DFT results

SrSc₂S₄ in Pnma; r2SCAN+rVV10; magnetic moment 0.0 μB/atom